compound  space group  functional  result
PbSnSSe  No. 160  DFT (r2SCAN)  unit-cell volume (hexagonal axes, Z = 3) 326.8 Å³
Na2LaBiSe3S  Pm  DFT (PBEsol)  unit-cell volume 210.5 Å³; number of formula units Z 1